Simulation summary

[r2SCAN+rVV10] ScY2Na3Te6 [C2/m, monoclinic]: average net Bader charge per Na atom = 0.85 e, average net Bader charge per Y atom = 1.87 e, average net Bader charge per Sc atom = 1.73 e, average net Bader charge per Te atom = -1.34 e
[DFT (LDA)] ordered RhAl0.5In0.5 [Fm-3m, cubic], (1+1) SL: calculated bandgap = 0.0 eV